Simulation summary

monoclinic Sc5HfN5 (space group C2/m) / r²SCAN / interband ε2 (0.5 eV) 21 / interband ε2 (0.75 eV) 18 / interband ε2 (1 eV) 16 / interband ε2 (1.25 eV) 12 / interband ε2 (1.5 eV) 8.5 / interband ε2 (2 eV) 7.4
monoclinic Sr2Mg2Zn3 (space group C2/m) / r²SCAN / reflectance (450 nm) 66 % / reflectance (550 nm) 71 % / reflectance (633 nm) 74 % / reflectance (650 nm) 74 %
Li2SnBr6 (space group R-3) / r²SCAN+rVV10 / nearest neighbours (Sn–Br) 2.63 Å / nearest neighbours (Li–Br) 2.71 Å
Ba2Mg3In (space group R-3m), on the lattice of Ba2Mg3Al / OFR2 / density of states within about 0.2 eV of the Fermi level 0.820 states/eV per atom
glassy Ge36In5Se59 / r²SCAN+rVV10 (remark: a learned potential made the glass) / harmonic heat capacity (100 K) 0.220 J/(g K) / harmonic heat capacity (150 K) 0.263 J/(g K) / harmonic heat capacity (200 K) 0.284 J/(g K) / harmonic heat capacity (250 K) 0.295 J/(g K) / harmonic heat capacity (300 K) 0.302 J/(g K) / harmonic heat capacity (400 K) 0.308 J/(g K)
Hf2Zr3TaN6 (space group C2/m) / r²SCAN / reflectance (450 nm) 80 % / reflectance (550 nm) 89 % / reflectance (633 nm) 92 % / reflectance (650 nm) 92 %
NiRh2Se2 (space group Ibam) / r²SCAN / reflectance (450 nm) 59 % / reflectance (550 nm) 59 % / reflectance (633 nm) 60 % / reflectance (650 nm) 60 %
(100) monoclinic PdSiSe3 surface (space group C2/m), Se-terminated, with Se and Pd beneath, from the bulk band edges / HSE06 / surface ionization energy 6.15 eV
orthorhombic Sr3Ag2Sb3 (space group Cmcm) / r²SCAN+rVV10 / mean interband ε2 from 800 to 2500 nm 9.3
Rh4GeAs3 (space group Pm) / r²SCAN / resistivity times mean free path along worst axis 43.4 ×10⁻¹⁶ Ω m²
triclinic C16H11MnN4O3 (space group P-1) / r²SCAN+rVV10 shifted to the HSE06 gap / refractive index at long wavelengths 1.89 / electronic permittivity 3.59 / refractive index at 589 nm 1.96 / birefringence at long wavelengths 0.274 / birefringence at 589 nm 0.308 / Abbe number 19
triclinic Ca3Mg2Fe(CO3)6 (space group P-1) / r²SCAN+U / vibrational free energy (50 K) 105 meV/atom / vibrational free energy (100 K) 104 meV/atom / vibrational free energy (200 K) 96 meV/atom / vibrational free energy (298 K) 83 meV/atom / vibrational free energy (600 K) 11 meV/atom / vibrational free energy (1000 K) -132 meV/atom